Calculated properties

Crystal  Symmetry  System  Theory  Remark  Result  experimental value
La2GaAl2Si  P-6m2, #187  -  r2SCAN  -  formation energy -0.7 eV per atom  -
Cu5In  P4/mmm, #123  -  r2SCAN  -  permittivity at 633 nm (ε1) -12; permittivity at 633 nm (ε2) 8.0  -
CrRu4Ga3  I4/mmm, #139  -  r2SCAN  -  electrons per atom (filled shells, Cr 3d) 4.8; band centre from the Fermi level (filled shells, Cr 3d) -1.89 eV; electrons per atom (filled shells, Ru 4d) 7.4; band centre from the Fermi level (filled shells, Ru 4d) -2.22 eV; electrons per atom (filled shells, Ga 4s) 1.0; band centre from the Fermi level (filled shells, Ga 4s) -7.35 eV  -
RbCr2HfO8  C2/m, #12  -  r²SCAN+U  -  states at Fermi level with spin-orbit coupling 0.24 per eV per atom  -
TaNbCrRu(110) surface  P4mm, #99  10.9 Å film  WC  -  work function 4.6 eV  -
Cu2MoO5  C2/m, #12  -  r2SCAN  doubtful  density of states within about 0.4 eV of the Fermi level 0.286 states/eV per atom; spin polarisation near the Fermi level 3.96 %  -
BaMnO4  P2_12_12_1, #19  -  r²SCAN+U  -  magnetisation 0.13 T  -
Cr6AlGe  Pm-3  -  r2SCAN  -  log moment slope with log volume 2.57  -
FeIn2Si  Cm  -  r2SCAN  -  volume 19 Å³ per atom  -
MoBO4  I4_1/amd, #141  temperature: 300  Boltzmann equation in PET-OMat, on a structure that the potential relaxed and DFT didn't  -  mean lattice thermal conductivity at 300 K by the Boltzmann equation in a learned potential 38.18 W/(m K); lattice thermal conductivity in its best direction at 300 K by the Boltzmann equation in a learned potential 54.57 W/(m K); lattice thermal conductivity in its worst direction at 300 K by the Boltzmann equation in a learned potential 29.99 W/(m K); ratio of the best direction's lattice thermal conductivity to the worst's at 300 K by the Boltzmann equation in a learned potential 1.82; mean lattice thermal conductivity with one isotope of each element at 300 K by the Boltzmann equation in a learned potential 40.69 W/(m K); mean width of the phonons, as a share of their frequency, at 300 K by the Boltzmann equation in a learned potential 0.63 %  -
CsMnVCl6  P312, #149  -  MACE-MPA-0 (machine-learned potential)  -  volume 32 Å³ per atom  -
BaMg6Li2Au2  Amm2, #38  -  r2SCAN  -  density 4.460 g/cm³; mean distance to the nearest neighbour 2.831 Å; lattice constant a 4.477 Å; lattice constant b 8.105 Å; lattice constant c 14.18 Å; mean distance from the Li site to its 8 nearest neighbours 2.967 Å  -
Ca2InGa  P4/mmm  -  r2SCAN  -  states at the Fermi level per eV per atom of its element (Ca 3d) 0.29; states at the Fermi level per eV per atom of its element (In 5s) 0.049; states at the Fermi level per eV per atom of its element (In 5p) 0.42; states at the Fermi level per eV per atom of its element (Ga 4s) 0.038; states at the Fermi level per eV per atom of its element (Ga 4p) 0.49  -
CdGaSbS  R3m, #160  +1.5% biaxial strain in the (11-20) plane  PBEsol  -  energy relative to the unstrained cell 3.549 meV/atom; mean in-plane stress, positive in tension 1.557 GPa  -
BiNbO4  C2/c  -  r²SCAN shifted to the HSE06 gap+SOC  -  refractive index at long wavelengths 2.33; electronic permittivity 5.43; refractive index at 589 nm 2.46; birefringence at long wavelengths 0.418; birefringence at 589 nm 0.492; Abbe number 13  -
Sr3Al2TiO8  P-3m1, #164  -  r²SCAN+SOC  -  valence spin splitting 0.00 meV; valence spin splitting coefficient α 0.00 eV Å; conduction spin splitting 0.00 meV; conduction spin splitting coefficient α 0.00 eV Å  -
Zn2TiON2  Cmc2_1, #36  -  r2SCAN  -  elastic constant (C44) 45.3 GPa; elastic constant (C55) 46.2 GPa; elastic constant (C66) 48.1 GPa  -
AgBiO2  P2_1/m, #11  -  r²SCAN+rVV10  -  nearest neighbours (Ag–O) 2.07 Å; nearest neighbours (Bi–O) 2.11 Å  -
Hf4FeAl  P4/mcc, #124  -  r2SCAN  -  formation energy -0.2 eV per atom  -
Rh2NbIn  I4/mmm  -  revTPSS  -  formation energy -0.5 eV per atom  -
lautite (CuAsS)  Pnma  -  r2SCAN  -  density 4.90 g/cm³; energy above competing phases -12 meV/atom; cohesive energy 3.48 eV/atom; states at Fermi level 0.02 per eV per atom  CuAsS (lautite, Pna21): density 4.818 g/cm³ (calculated from X-ray cell)
TiPtGa  P6_3/mmc, #194  -  r2SCAN  -  states at the Fermi level 0.43 per eV per atom  -
RbTlClF  P3m1, #156  -  r²SCAN+rVV10  -  volume 26 Å³ per atom  -
YGa2Ge  P4/mmm  -  r2SCAN  -  field gradient Vzz (Y) 1.34 ×10²¹ V/m²; field gradient's asymmetry (Y) 0.00; field gradient Vzz (Ga) 5.76 ×10²¹ V/m²; field gradient's asymmetry (Ga) 0.50; quadrupole coupling size (Ga) 23.8 MHz; highest NQR line (Ga) 12.4 MHz  -